DFT results

Ca8Ir2Zn (Cm) was studied in DFT-r2SCAN, where its mean atoms-in-molecules (AIM) charge on Ca equals 1.14 e, its mean atoms-in-molecules (AIM) charge on Ir equals -3.42 e and its mean atoms-in-molecules (AIM) charge on Zn equals -2.24 e.
L12 CrNi3 (Pm-3m) (+2% uniaxial strain along [001]) was studied in MEAM (force field), where its total energy per atom referenced to zero strain equals 1.736 meV atom⁻¹ and its uniaxial stress (+ tensile, − compressive) equals 2.557 GPa.